HSE06+SOC predicts that Sr₂SnTe₃ (strontium tin telluride) (Immm) has a 900 K conductivity-to-relaxation-time ratio (undoped) of 0.0025 ×10¹⁸ per Ω m s.

r2SCAN+SOC gives Sc₂TiRh₅B₂ (scandium titanium rhodium boride) (P4/mbm) (remark: The undoped crystal's own electrons and holes change the coefficient by 10 μV/K or more up to 10²¹ per cm³ at 300 K, up to 10²¹ at 600 K and up to 10²¹ at 900 K, and the second set's often at heavier doping and lower temperature too. Those values, of which some even have their sign reversed, hang on the overlap, and on giving electrons and holes the same relaxation time. r2SCAN can close a real gap) an intrinsic a-axis conductivity normalised by the relaxation time τ at 300 K of 28 ×10¹⁸ per Ω m s, an intrinsic a-axis conductivity normalised by the relaxation time τ at 600 K of 33 ×10¹⁸ per Ω m s, an intrinsic a-axis conductivity normalised by the relaxation time τ at 900 K of 39 ×10¹⁸ per Ω m s, a relaxation-time-normalized electrical conductivity of the undoped crystal parallel to the c axis at 300 K of 630 ×10¹⁸ per Ω m s, a relaxation-time-normalized electrical conductivity of the undoped crystal parallel to the c axis at 600 K of 620 ×10¹⁸ per Ω m s and a relaxation-time-normalized electrical conductivity of the undoped crystal parallel to the c axis at 900 K of 610 ×10¹⁸ per Ω m s.